{"compound": "V2O3(SeO4)2", "space_group": "C2/c, No. 15", "method": "r2SCAN meta-GGA", "shear modulus [GPa]": 27.0, "Young's modulus [GPa]": 65.0, "Poisson ratio": 0.20, "density [g/cm³]": 3.70, "hydrostatic bulk modulus [GPa]": 30.2, "universal anisotropy index": 1.5}
{"compound": "Sn4AsTe7", "space_group": "P-3m1", "method": "r²SCAN+rVV10", "shear modulus [GPa]": 12.2, "Young's modulus [GPa]": 32.9, "Poisson ratio": 0.34, "density [g/cm³]": 6.44, "hydrostatic bulk modulus [GPa]": 33.4, "universal anisotropy index": 2.5}
{"compound": "copper mercury iodide Cu2HgI4", "space_group": "P-42m, No. 111", "experiment": "Cu2HgI4 (α (high-temperature, disordered sphalerite-like), F-43m): density 6.009 g/cm³", "method": "r²SCAN+rVV10", "shear modulus [GPa]": 9.5, "Young's modulus [GPa]": 25.4, "Poisson ratio": 0.34, "density [g/cm³]": 6.11, "hydrostatic bulk modulus [GPa]": 26.2, "universal anisotropy index": 0.94}
{"compound": "HfN", "space_group": "P63/mmc", "experiment": "HfN (Fm-3m): shear modulus 141 GPa (isotropic average); HfN (rock salt, Fm-3m): Young's modulus 411 GPa", "method": "DFT (PBEsol)", "shear modulus [GPa]": 173, "Young's modulus [GPa]": 430}
{"compound": "ThCr2Si2-type SrCo2P2", "method": "r2SCAN meta-GGA", "shear modulus [GPa]": 52.2, "Young's modulus [GPa]": 131, "Poisson ratio": 0.26, "density [g/cm³]": 5.39, "hydrostatic bulk modulus [GPa]": 89.4, "universal anisotropy index": 0.86}
{"compound": "BaSn2Bi intermetallic", "space_group": "Cmcm, No. 63", "method": "r²SCAN+rVV10", "shear modulus [GPa]": 12.4, "Young's modulus [GPa]": 33.2, "Poisson ratio": 0.34, "density [g/cm³]": 7.05, "hydrostatic bulk modulus [GPa]": 33.6, "universal anisotropy index": 3.2}
{"compound": "CoFeO(BO3) warwickite", "method": "r²SCAN+U", "shear modulus [GPa]": 66.4, "Young's modulus [GPa]": 176, "Poisson ratio": 0.32, "density [g/cm³]": 4.61, "hydrostatic bulk modulus [GPa]": 165, "universal anisotropy index": 0.51}
{"compound": "Fe11Co7Al2 intermetallic", "space_group": "P4/mmm, No. 123", "method": "r2SCAN meta-GGA", "shear modulus [GPa]": 105, "Young's modulus [GPa]": 267}
{"compound": "Ti3Cu4Al2 intermetallic", "space_group": "P6_3/mcm, No. 193", "method": "r2SCAN meta-GGA", "shear modulus [GPa]": 73, "Young's modulus [GPa]": 185}
{"compound": "Li3Mg2Al7Sb4Te8", "space_group": "P1, No. 1", "method": "r²SCAN+rVV10", "shear modulus [GPa]": 17, "Young's modulus [GPa]": 45}
{"compound": "Lu2CoGa3", "space_group": "P-3m1", "method": "r2SCAN meta-GGA", "shear modulus [GPa]": 63.2, "Young's modulus [GPa]": 155, "Poisson ratio": 0.23, "density [g/cm³]": 9.51, "hydrostatic bulk modulus [GPa]": 95.3, "universal anisotropy index": 0.07}
{"compound": "SrAu3Ga3 intermetallic", "space_group": "Pmmn, No. 59", "method": "r2SCAN meta-GGA", "shear modulus [GPa]": 26.0, "Young's modulus [GPa]": 70.4, "Poisson ratio": 0.35, "density [g/cm³]": 10.5, "hydrostatic bulk modulus [GPa]": 79.4, "universal anisotropy index": 0.91}